At the HSE06 level, CuInSn (P4/nmm) (remark: doubtful: it includes the strain energy of another functional's geometry) shows an energy relative to the F-43m structure of 12.55 meV/atom.